Simulation summary

When Ga2Se5 (space group I4/m) is calculated with r²SCAN+rVV10, the Ga-projected ⟨ωph⟩ is 173 cm⁻¹ and the Se-projected ⟨ωph⟩ is 142 cm⁻¹.
We ran DFT-r2SCAN on the LuBO3(11-20) surface (space group R-3c) and found that its E_surf is 1.12 J/m^2.
We ran TM on RbAgBr2 (space group R-3m) and found that its formation enthalpy is -1.12 eV atom⁻¹.
When CsIn2MoF8 (space group P-1) is calculated with r²SCAN+U, the magnetic moment is 0.00 μ_B/atom.
When Ba(BF4)F (space group Amm2) is calculated with DFT-r2SCAN, the mass density is 4.20 g/cm³.
When K2SiS3 (space group C2/m) is calculated with r²SCAN+rVV10, the hole effective mass along b is 2.4 mₑ, the effective mass of holes at 11° to the ab-plane normal is 2.5 mₑ and the m* of holes at 11° from the a-axis is 5.9 mₑ.
We ran r²SCAN+rVV10 on CaLa4Se5 (space group I4/m) and found that its average volume per atom is 27.6 A^3/atom.
We ran r²SCAN+U on Cs2RbCrOF5 (space group Fmm2) and found that its m*_DOS (electrons) is 3.6 mₑ, its conduction-band effective DOS at 300 K is 1.7e+20 cm⁻³, its energy difference from the first conduction band to the next with the same spin is 1.83 eV, its absolute energy difference between the majority- and minority-spin conduction band edges is 1.71 eV, its effective hole mass is 9.0 mₑ and its mh* (DOS) is 6.9 mₑ.